[DFT-HSE06] Na2In2B2P4O16(OH)2 [P21/c]: calculated energy band gap = 6.30 eV
[r2SCAN+rVV10] ordered SnSe₁.₅S₀.₅ [P-1], (10-1) face, terminated by Se (out of Sn₂Se₃) over S, Sn₂Se₂ (out of Sn₂Se₃) and Sn₂Se₃, from the bulk band edges: surface ionization potential (IP) = 6.69 eV
[DFT-r2SCAN] TiNbMo [I4mm]: ħω_p = 5.29 eV, Fermi-surface rms average of vF = 3.69 ×10⁵ m/s, product of electrical resistivity ρ and carrier mean free path λ = 7.09 ×10⁻¹⁶ Ω m², smallest intraband plasma frequency = 3.76 eV, maximum plasma frequency = 5.90 eV, product of resistivity and electron mean free path along the most favourable axis = 5.85 ×10⁻¹⁶ Ω m²
[DFT-r2SCAN] Ba₄AuN [Cmcm]: nearest-neighbour bond length d(Ba–N) = 2.49 Å, nearest-neighbour bond length d(Ba–Au) = 3.52 Å
[DFT-r2SCAN] TiWN3 [Cmcm]: calculated energy band gap = 0.00 eV
[DFT-HSE06] Ba₂SrIn₂Bi₄ [C2/m]: calculated fundamental gap including spin–orbit effects = 0.00 eV
[DFT-HSE06] UH₂Te [Pmmn]: calculated energy band gap = 1.07 eV
[r2SCAN+rVV10] non-crystalline Si-Al-Sr-O (cation ratio Si:Al:Sr = 70:15:15) (remark: a learned potential made the glass): mass density = 2.683 g/cc, Young modulus = 70.0 GPa, mean coordination of the cations = 4.35, mean bond length ⟨d⟩ = 1.853 Å, energy of formation ΔEf = -3.07 eV atom⁻¹
[DFT-r2SCAN] Nb₂Te [C2/m], (001) face, 9.5-Å-thick slab: workfunction = 3.77 eV
[DFT-r2SCAN] La₃OS₂ [P-3m1]: ħω_p = 4.14 eV, Fermi-surface rms average of vF = 5.56 ×10⁵ m/s, product of electrical resistivity ρ and carrier mean free path λ = 17.2 ×10⁻¹⁶ Ω m², smallest intraband plasma frequency = 3.51 eV, maximum plasma frequency = 5.18 eV, product of resistivity and electron mean free path along the most favourable axis = 12.1 ×10⁻¹⁶ Ω m²
[DFT-r2SCAN] Cu₂SiSe₃ [Cmc2₁], (100) face, terminated by CuSe over SiSe: specific surface energy = 0.22 J/m2
[DFT-PBEsol] SmRhP [I4₁md]: DOS near EF (about ±0.2 eV) = 3.448 states/eV per atom, degree of spin polarisation around EF = 83.57 %, highest spin moment of any atom = 5.446 Bohr magnetons